DFT results

## vacancy-ordered double perovskite cesium tellurium iodide, neutral Te$_{\mathrm{i}}$ defect, 36-atom supercell
r2SCAN results
largest shift of a host atom: 1.677 Å